Calculated properties

Calculations on InAlP2 in P-4m2 (+2% uniaxial strain along [001]) with PBEsol yield a static dielectric constant of 12.2.